Calculated properties

ScGe in contact with Si(110) was studied in r²SCAN with HSE06 band edges, where its electron barrier equals 0.272 eV and its hole barrier equals 0.847 eV.

Ni2In3 in contact with CdS(0001) was studied in r²SCAN with HSE06 band edges (remark: this method failed its lab check), where its electron barrier equals -0.08 eV and its hole barrier equals 2.24 eV.

Within r²SCAN+rVV10 with HSE06 band edges, Ag(001) on SiO2(001) (α-cristobalite structure) is found to have an electron barrier of 3.53 eV. As measured, Ag on SiO2 (amorphous) has a Schottky barrier for electrons of 4.2 eV (film, metal Fermi level to SiO2 conduction band edge).

Within r²SCAN+rVV10 with HSE06 band edges, Fm-3m ZrC(100) on Fm-3m HoN(100) (remark: this method failed a lab check: a barrier's change between two metals on one substrate; 4f levels left out) is found to have an electron barrier of 0.0528 eV and a hole barrier of 0.777 eV.

a TiN(100)/InGaSb2(001) [zincblende (100)] stack was studied in r²SCAN+rVV10 with HSE06 band edges (remark: this method failed a lab check: a barrier's change between two metals on one substrate), where its electron barrier equals -0.04 eV and its hole barrier equals 0.15 eV.

Within r²SCAN+rVV10 with HSE06 band edges, a WB(112)/PdF4(010) stack (remark: this method failed a lab check: a barrier's change between two metals on one substrate) is found to have an electron barrier of 1.15 eV and a hole barrier of 1.80 eV.

Within r²SCAN+rVV10 with HSE06 band edges, Fm-3m Cu(100) on P4mm PbTiO3(100) (remark: this method failed a lab check: a barrier's change between two metals on one substrate) is found to have an electron barrier of 0.419 eV and a hole barrier of 2.44 eV.

PdSe2 monolayer supported on Co(10-10) was studied in r²SCAN+rVV10 with HSE06 band edges (remark: the sheet didn't stay whole; this method failed a lab check: a barrier's change between two contacts, against spectra), where its electron barrier equals 1.119 eV and its hole barrier equals 1.126 eV.

P63/mmc Zr(10-11) on Pnma LaLuO3(100) was studied in r²SCAN+rVV10 with HSE06 band edges (remark: this method failed a lab check: a barrier's change between two metals on one substrate), where its electron barrier equals 1.95 eV and its hole barrier equals 4.61 eV.

Within r²SCAN+rVV10 with HSE06 band edges, a Ti3AlC(110)/CuGaS2(110) stack (remark: this method failed a lab check: a barrier's change between two metals on one substrate) is found to have an electron barrier of 0.870 eV and a hole barrier of 1.31 eV.

Within r²SCAN+rVV10 with HSE06 band edges, I4/m Nb21S8(100) on R-3m Al4C3(0001) (remark: this method failed a lab check: a barrier's change between two metals on one substrate) is found to have an electron barrier of 0.719 eV and a hole barrier of 1.42 eV.

Ru(0001) on a tetragonal zirconia-structured ZrO2(101) substrate was studied in r²SCAN+rVV10 with HSE06 band edges, where its electron barrier equals 1.78 eV.